Calculated properties

r2SCAN run on MgRh6GeAs3 (P-6m2) finished: K0 = 192 GPa
r2SCAN run on GaFe8Ta3 (P3m1, #156) finished: K0 = 183 GPa